Computed values

formula  symmetry  theory  remark  result
Sb3N5  Imm2, no. 44  PET-OMat-S (machine-learned potential)  doubtful: it relaxed to a cell whose proportions differ from the given one's by over 8%  cell volume V (Z = 2) 223.4 Å³; volume per atom 13.96 Å³
ordered Cd0.4Hg0.2Zn0.4Se0.2S0.8  Cm, no. 8  PET-OMAD-S (machine-learned potential)  -  cell volume 462.1 Å³; number of atoms in the cell 20